When intermetallic Pd$_8$Al$_2$Sn in Immm is calculated with r2SCAN, the mean Bader basin volume (Pd) is 17.7 Å³, the mean Bader basin volume (Al) is 6.4 Å³ and the mean Bader basin volume (Sn) is 15.2 Å³.

When the (001) facet of Rb$_2$ThTi$_2$O$_7$ (rubidium thorium titanium oxide) in I4/mmm is calculated with r2SCAN, the surface energy is 0.1 J/m2.

When YNbCo4B4 in P4/mmm is calculated with r2SCAN, the field gradient Vzz (Y) is -7.89 ×10²¹ V/m², the field gradient's asymmetry (Y) is 0.00, the field gradient Vzz (Nb) is -8.24 ×10²¹ V/m², the field gradient's asymmetry (Nb) is 0.00, the quadrupole coupling size (Nb) is 63.7 MHz and the highest NQR line (Nb) is 10.6 MHz.

We ran r²SCAN+rVV10 with HSE06 band edges on TaSe$_2$/ML SnS (remark: this method failed a lab check: a barrier's change between two contacts, against spectra) and found that its electron barrier is 1.879 eV and its hole barrier is 0.259 eV.

We ran HSE06 on CuMn4GaSe8 in F-43m and found that its calculated gap of one spin is 0.83 eV.

We ran r2SCAN on intermetallic Rh$_3$Pt$_5$ in P4/mmm and found that its shear modulus is 101 GPa, its Young's modulus is 268 GPa, its Poisson ratio is 0.33, its density is 18 g/cm³, its hydrostatic bulk modulus is 256 GPa and its universal anisotropy index is 0.27.

We ran r2SCAN on BaV$_2$SiO$_8$ in P-3 and found that its rms displacement along one axis at 0 K (Ba) is 0.041 Å, its rms displacement along one axis at 0 K (V) is 0.037 Å, its rms displacement along one axis at 0 K (Si) is 0.042 Å and its rms displacement along one axis at 0 K (O) is 0.060 Å.

When an O vacancy in Rb$_2$PbO$_3$ (rubidium lead oxide) in Pnma (position 8d, fractional coordinates 0.01, 0.12, 0.73, growth limit with the lowest E$_{form}$ for this defect) is calculated with r²SCAN with HSE06 band edges (remark: further charges may be stable), the formation energy with Fermi level at valence band top (charge +2) is -1.90 eV, the formation energy with Fermi level at valence band top (charge +1) is -0.57 eV and the formation energy with Fermi level at valence band top (charge 0) is 1.02 eV.

When HfZr$_2$TiO$_8$ (hafnium zirconium titanium oxide) in P-1 is calculated with r2SCAN, the shear modulus is 111 GPa and the Young's modulus is 288 GPa.

When ZnIn$_2$SnAs$_4$ (zinc indium tin arsenide) in I-4 is calculated with HSE06, the calculated least direct gap is 0.37 eV.

When Y5Pd2Te2 in Cmce is calculated with r²SCAN+rVV10, the mean Bader basin volume (Y) is 17.3 Å³, the mean Bader basin volume (Pd) is 33.0 Å³ and the mean Bader basin volume (Te) is 41.3 Å³.

We ran optB88-vdW on SrFeRhP2 in I-4m2 and found that its bulk modulus is 94 GPa.

When SrAgTe$_2$Se$_4$ in I-42m is calculated with r²SCAN+rVV10, the plasma frequency is 3.12 eV, the rms Fermi velocity is 5.95 ×10⁵ m/s, the resistivity times mean free path is 31.7 ×10⁻¹⁶ Ω m², the lowest plasma frequency is 2.99 eV, the highest plasma frequency is 3.19 eV and the resistivity times mean free path along best axis is 31.4 ×10⁻¹⁶ Ω m².

We ran r²SCAN+D3(BJ) on CuGeO3 in C2/m (remark: not the ground state) and found that its largest spin moment on one atom is 0.690 μB.

We ran r2SCAN on intermetallic TiNb$_3$Fe$_8$ in R3m and found that its magnetisation is 1.17 T and its spin polarisation at Fermi level is 28 %.

When CsInI₄ in P2₁/c, no. 14 is calculated with HSEsol, the calculated least direct gap is 3.19 eV, the density is 4.48 g/cm³ and the energy above competing phases is -30 meV/atom.

When Cs₂NaYI₆ in Fm3̄m, no. 225 is calculated with r²SCAN+rVV10, the formation energy is -1.7 eV/atom.

We ran r2SCAN on V$_2$O$_5$ (vanadium oxide) in Cc and found that its calculated band gap is 1.9 eV. When V2O5 (Pmmn) is measured, the band gap is 2.23 eV.

When intermetallic TiTaCo$_4$Pt$_2$ in Pmm2 is calculated with PBEsol, the lattice constant a is 3.733 Å, the lattice constant b is 3.767 Å, the lattice constant c is 7.214 Å, the density is 13.99 g/cm³ and the mean distance to the nearest neighbour is 2.540 Å.

We ran r2SCAN on LaNiRhSbAs in P4/nmm and found that its magnetic moment is 0.0 μB/atom.

When KAmW4O12 in P4/mmm is calculated with HSE06, the sizes of the largest moments within atomic spheres (Am) is 6.17 μB.

We ran r²SCAN+rVV10 on the (001) facet of Ca$_2$Hg$_5$Cd$_5$O$_{10}$(OH)$_2$Cl$_2$ in P2$_1$/m and found that its surface semilocal electron affinity is 4.79 eV and its surface semilocal ionisation energy is 6.59 eV.

When a Dy vacancy in A-type Dy$_2$O$_3$ is calculated with r²SCAN with HSE06 band edges (remark: further charges may be stable; 4f levels left out), the transition level above valence band (+2/+1) is 0.91 eV, the transition level below conduction band (+2/+1) is 4.83 eV, the transition level above valence band (+1/-1) is 1.14 eV, the transition level below conduction band (+1/-1) is 4.61 eV, the transition level above valence band (-1/-3) is 1.39 eV and the transition level below conduction band (-1/-3) is 4.36 eV.

We ran r2SCAN on SrMg$_2$CrH$_8$ (strontium magnesium chromium hydride) in P-3m1 and found that its permittivity at 633 nm (ε1) is 3.8 and its permittivity at 633 nm (ε2) is 0.03.